At the r2SCAN level, alpha-WB (I41/amd) shows a thermal pressure coefficient along the a axis at 300 K of 5.9 MPa/K, a b-axis thermal pressure coefficient at 300 K of 5.9 MPa/K and a thermal pressure coefficient along the c axis at 300 K of 5.4 MPa/K.

According to r2SCAN, Mn3C (Pnma) has a thermal pressure coefficient along the a axis at 300 K of 4.7 MPa/K, a b-axis thermal pressure coefficient at 300 K of 2.9 MPa/K and a thermal pressure coefficient along the c axis at 300 K of 4.2 MPa/K.

At the r2SCAN+rVV10 level, tetragonal FeSe shows a thermal pressure coefficient along the a axis at 300 K of 1.5 MPa/K, a b-axis thermal pressure coefficient at 300 K of 1.5 MPa/K and a thermal pressure coefficient along the c axis at 300 K of 0.87 MPa/K.

According to r2SCAN, CrSi2-type NbGe₂ has a thermal pressure coefficient along the a axis at 300 K of 4.2 MPa/K, a b-axis thermal pressure coefficient at 300 K of 4.2 MPa/K and a thermal pressure coefficient along the c axis at 300 K of 4.9 MPa/K.

According to r2SCAN, TiVN₂ (P4/mmm, tetragonal) has a thermal pressure coefficient along the a axis at 300 K of 4.1 MPa/K, a b-axis thermal pressure coefficient at 300 K of 4.1 MPa/K and a thermal pressure coefficient along the c axis at 300 K of 7.1 MPa/K.